First-principles data

According to DFT-r2SCAN, Ta2V3Mn [P6_3/mmc, No. 194] has a Drude plasma energy ħΩ_p of 3.19 eV, a root-mean-square Fermi velocity of 3.79 ×10⁵ m/s, a bulk resistivity × electron mean free path of 18.9 ×10⁻¹⁶ Ω m², a minimum plasma frequency of 3.15 eV, a highest plasma frequency ω_p in any direction of 3.26 eV and a product of resistivity and electron mean free path along the most favourable axis of 18.7 ×10⁻¹⁶ Ω m².

At the DFT-r2SCAN level, TaVPd6 [P4/mmm, No. 123] shows a Drude plasma energy ħΩ_p of 2.49 eV, a root-mean-square Fermi velocity of 3.28 ×10⁵ m/s, a bulk resistivity × electron mean free path of 28.9 ×10⁻¹⁶ Ω m², a minimum plasma frequency of 2.11 eV, a highest plasma frequency ω_p in any direction of 3.12 eV and a product of resistivity and electron mean free path along the most favourable axis of 17.7 ×10⁻¹⁶ Ω m².